Simulation summary

| crystal | symmetry | method | result | experiment |
|---|---|---|---|---|
| coesite (silica) | - | r2SCAN shifted to the HSE06 gap | long-wavelength index of refraction 1.57; electronic contribution to the dielectric constant 2.46; n at 589 nm 1.58; long-wavelength refractive-index anisotropy 0.004; birefringence at 589 nm 0.004; Abbe number 93 | refractive index = 1.599 (coesite, monoclinic, at 589 nm), size of the birefringence = 0.005 (coesite, at 589 nm); SiO2 (amorphous): electronic permittivity = 2.13 (293 K, square of refractive index) |
| orthorhombic CaNi5Zn7 | Imm2, no. 44 | DFT-r2SCAN | Ni–Zn nearest-neighbor distance 2.43 Å; closest Ni–Ni contact distance 2.46 Å; Ca–Zn nearest-neighbor distance 2.80 Å | - |